[DFT (PBEsol)] Ti10Zn8InGa (space group I4/mmm): cell volume = 608.1 Å³, number of atoms in the cell = 40, volume per atom = 15.20 Å³